DFT results

Mg2LaHgP3 in P63/mmc, no. 194 was studied in CHGNet 0.3.0 (machine-learned potential), where its unit-cell volume equals 337.3 Å³ and its number of atoms in the cell equals 14.

KNaB2O4 in R3, no. 146 was studied in r2SCAN, where its unit cell volume (hexagonal axes, 72 atoms) equals 907.2 Å³ and its volume per atom equals 12.60 Å³.

Within SevenNet-l3i5 (machine-learned potential), La3Si2CO9F3 in Amm2 is found to have a unit-cell volume (36 atoms) of 487.3 Å³.

LuInCl6 in C2, no. 5 was studied in rev-vdW-DF2, where its unit-cell volume (16 atoms) equals 438.8 Å³.

Within r2SCAN, CaB6 in Pm-3m, no. 221 is found to have a volume of the unit cell of 70.77 Å³, a number of formula units Z of 1 and a volume per atom of 10.11 Å³.

Within MACE-MPA-0 (machine-learned potential), HfNbCSn in P63mc is found to have a unit cell volume (8 atoms) of 134.5 Å³ and a volume per atom of 16.81 Å³.

HfWN2 in P-6m2, no. 187 was studied in r2SCAN, where its unit cell volume equals 43.82 Å³, its number of atoms in the cell equals 4 and its volume per atom equals 10.95 Å³.

GdY3Fe4O12 in Pm, no. 6 was studied in HSE06, where its unit cell volume equals 225.4 Å³, its number of atoms in the cell equals 20 and its volume per atom equals 11.27 Å³.

Within r2SCAN, Ba3FeRu2O9 in P63/mmc, no. 194 is found to have a unit-cell volume of 403.2 Å³, a number of atoms in the cell of 30 and a volume per atom of 13.44 Å³.

InBAs2 in P3m1, no. 156 was studied in r2SCAN, where its unit cell volume equals 165.2 Å³ and its number of atoms in the cell equals 8.

La7Co4Ni12 in I-42m was studied in PBE, where its volume of the unit cell equals 773.7 Å³ and its number of formula units Z equals 2.

Within PBE, In2GaV2Sb5 in Imm2, no. 44 is found to have a cell volume (Z = 2) of 649.2 Å³.

Within PBE, CsCl-type ScRu is found to have a volume of the unit cell (2 atoms) of 33.10 Å³ and a volume per atom of 16.55 Å³.

Within HISS, Ca2IrInN in P4/mmm, no. 123 is found to have a conventional cell volume of 100.0 Å³, a number of formula units Z of 1 and a volume per atom of 20.01 Å³.

PdAuSn4 in P4/mmm, no. 123 was studied in r2SCAN, where its unit cell volume equals 143.9 Å³ and its number of formula units Z equals 1.

Within PBEsol, Ag2HgSiSe3Te in Cm is found to have a conventional cell volume (16 atoms) of 421.0 Å³ and a volume per atom of 26.31 Å³.